Compound, Symmetry, Functional, Magnetic moment per formula unit [μB]
hexagonal CdAuY, "P6̄2m, hexagonal", r²SCAN, 0.00
Y3Al4Si5, R-3m, r²SCAN, 0.00